Computed values

| Compound | Space group | Functional | Result |
|---|---|---|---|
| LiCuTe | No. 216 | SG4 | unit cell volume (Z = 4) 231.4 Å³ |
| L10 ZnPt | No. 123 | HSE12 | unit cell volume (2 atoms) 28.48 Å³; volume per atom 14.24 Å³ |